Calculations on the (31-1) face of strontium zinc ruthenium oxide Sr2ZnRuO6 [C2/m, No. 12] (O termination above O) with DFT-r2SCAN yield a magnetization integrated within the sphere around each topmost Ru atom of 0.69 μB. Calculations on the thorium protactinium vanadium oxide ThPaV2O8 [I-4, No. 82] with DFT-HSE06 yield a largest magnitude of the magnetisation integrated over one V-centred atomic sphere of 1.48 μB. With the study of a defect in HSE06 (with r2SCAN's lattice and size correction), we obtain for a substitutional fluorine impurity at the oxygen site (F_O) in barium tungsten oxide Ba3W2O9 [R-3c, No. 167] a HSE06 donor charge transition level below the conduction band minimum of 1.48 eV, an acceptor transition level of the defect above the valence band maximum (HSE06) of 3.85 eV and a deepest defect transition level measured from the nearer of the VBM and CBM (HSE06) of 1.48 eV. With DFT-r2SCAN, we obtain for the titanium tin carbide Ti2SnC [R3m, No. 160] (constrained to the Ti2GaC lattice) an electronic density of states near the Fermi level (within about 0.2 eV) of 0.374 states/eV per atom and an average electron speed at the Fermi level of 5.188 10⁵ m/s. With r2SCAN+rVV10, we obtain for K3SiSe3 [C2/m, No. 12] an incompressibility of 23 GPa. Calculations on CsSiSe3 [P-1] with DFT-HSE06 yield a calculated minimum direct band gap of 2.529 eV. Calculations on Al5P4Sb [I-4m2, No. 119] with DFT-PBEsol yield a S-wave velocity of the polycrystalline material of 3.772 km s⁻¹ and an elastic-constant Debye temperature TD of 446.5 K. With r2SCAN+rVV10, we obtain for the SiO2(101) [P41212]/hexagonal WN(0001) interface (remark: this method missed its lab check) a film ε∞,zz (z along the surface normal) of 2.25. Calculations on electron carriers in K2B6H6 [Fm-3m, No. 225] with r2SCAN + SOC yield a maximum PF/τ at 300 K of 15 ×10¹⁰ W/(m K² s), a maximum PF/τ at 600 K of 49 ×10¹⁰ W/(m K² s) and a maximum PF/τ at 900 K of 77 ×10¹⁰ W/(m K² s). Calculations on Rh4Ir2In3SbS4 [P2, No. 3] (start: HSE06) with GW (G₀W₀@HSE06) yield a calculated energy gap of 0.36 eV. Calculations on FeRhIrPt [Pmmm] with DFT-r2SCAN yield a ρλ along the worst axis of 10.7 ×10⁻¹⁶ Ω m². With DFT-r2SCAN, we obtain for intermetallic Ti6NiIn2 [P-62m, No. 189] a shear modulus μ of 53.1 GPa, a Young's modulus of 137 GPa, a Poisson's ratio (μ) of 0.29, a theoretical density of 5.98 g/cc, an inverse volume compressibility of 111 GPa and a universal anisotropy of 0.13. Calculations on C10H5FN2 [P-1, No. 2] with r2SCAN+rVV10 yield a shear modulus μ of 5.3 GPa, a Young's modulus of 14.0 GPa, a Poisson's ratio (μ) of 0.32, a theoretical density of 1.46 g/cc, an inverse volume compressibility of 11.7 GPa and a universal anisotropy of 4.8. Calculations on ZrTi3C2S2 [P3m1, No. 156] with DFT-PBEsol yield a V/N of 12.8 Å3/atom. Calculations on a native tin interstitial (Sn_i) in olivine-type Mg2SnS4 with r2SCAN with HSE06 band edges (remark: further charges may be stable) yield a zero-phonon transition energy for hole capture by the q = 0 defect of 1.92 eV, a relaxation energy for hole capture in charge state 0 of 0.47 eV, a mean phonon energy ħω for hole capture at q = 0 of 25 meV, a HR factor S, lower limit (h⁺ capture, charge state 0) of 19.1, a classical NMP hole-capture barrier (initial charge state 0) of 1.11 eV and a peak emission energy Eem for hole capture at charge 0 (if radiative) of 1.45 eV. With r2SCAN+rVV10, we obtain for C14H12O8SZn [P2/c] an effective mass of conduction electrons along a direction inclined 8° to the reciprocal lattice vector a* of 5.7 m_e, a me* along b of 24 m_e and a conduction-band effective mass at 8° from the c axis of 32 m_e. With r2SCAN+rVV10, we obtain for Tl3SmAc2Se6 [C2/m] a V/N of 32.4 Å3/atom. With DFT-HSE06, we obtain for RaLaCuO2(BO3) [P4bm, No. 100] a calculated lowest direct bandgap of 3.34 eV and a calculated Eg^SOC of 2.67 eV. With r2SCAN+rVV10 shifted to the HSE06 gap, we obtain for the rubidium scandium protactinium telluride Rb2Sc2PaTe6 [C2/m, No. 12] a calculated E_onset − Eg of 0.38 eV, a direct absorption edge (α = 10 μm⁻¹) of 3.44 eV, a direct absorption coefficient at 589 nm of 1.7 per μm and an ideal solar cell efficiency η (thickness L = 0.5 μm, direct absorption) of 11.9 %. Calculations on holes in indium gallium aluminum antimonide InGaAlSb3 [Imm2, No. 44] with r2SCAN + SOC (remark: The undoped crystal's own electrons and holes change the coefficient by 10 μV/K or more up to 10¹⁸ per cm³ at 600 K and up to 10¹⁹ at 900 K, and the second set's often at heavier doping and lower temperature too. Those values, of which some even have their sign reversed, hang on the gap, and on giving electrons and holes the same relaxation time. r2SCAN usually makes a gap too narrow. HSE06 gives these bands a gap of 0.72 eV) yield a maximum PF/τ at 300 K of 4.5 ×10¹⁰ W/(m K² s), a maximum PF/τ at 600 K of 14 ×10¹⁰ W/(m K² s) and a maximum PF/τ at 900 K of 28 ×10¹⁰ W/(m K² s). With r2SCAN + SOC, we obtain for electron carriers in rocksalt LuBi [Fm-3m, No. 225] (remark: The undoped crystal's own electrons and holes change the coefficient by 10 μV/K or more up to 10²¹ per cm³ at 300 K, up to 10²¹ at 600 K and up to 10²¹ at 900 K, and the second set's often at heavier doping and lower temperature too. Those values hang on the overlap, and on giving electrons and holes the same relaxation time. r2SCAN can close a real gap. HSE06 gives these bands no gap) a thermopower at 900 K for a doping level of 1e+18 cm⁻³ of -18 μV K⁻¹, a thermopower at 900 K for a doping level of 1e+19 cm⁻³ of -18 μV K⁻¹, a thermopower at 900 K for a doping level of 1e+20 cm⁻³ of -19 μV K⁻¹ and a thermopower at 900 K for a doping level of 1e+21 cm⁻³ of -24 μV K⁻¹. With DFT-r2SCAN, we obtain for fluorine interstitial defect at the junction of C49-TiSi2(010) with silicon (001) (sheet concentration of 1.69×10¹⁴ atoms/cm²) (remark: another sort of site lies lower; a lone dopant may differ; an idealized interface; this method failed its lab check) a ΔΦBn (doped − undoped) of 0.03 eV. With r2SCANh, we obtain for Al6P3AsSb2 [P3m1, No. 156] a calculated energy gap of 1.02 eV. With r2SCAN+rVV10, we obtain for Na3BiO(OH)4·2H2O [P-1, No. 2] an electron band mass of 1.80 m_e.